formula	symmetry	functional	remark	magnetic moment [μB/formula unit]
ScErS3	Pnma	r2SCAN	4f moments left out	0.00
FeTiAs	P-62m	r2SCAN	-	0.00
PdNiF6	R-3	PBE	-	2.0
Sc7AuB24O48	C2	r2SCAN	-	0.00
AlGa2InO6	C2/c	HSEsol	-	0.00
HgCo2RhSc4	R-3m	PBEsol	-	0.50
V3MnO6F2	Amm2	PBE+U	another spin order may be lower	8.00
CeRb6Cl8	Fm-3m	r²SCAN+U	-	1.69
Cr3Si	Pm-3n	PBEsol	-	0.00
Pt3Ge2	P-3m1	PBEsol	-	0.00
ScZnKSe3	P21/m	r²SCAN+rVV10	-	0.00
GaCd2CuTe4	I-4	r²SCAN+rVV10	-	0.00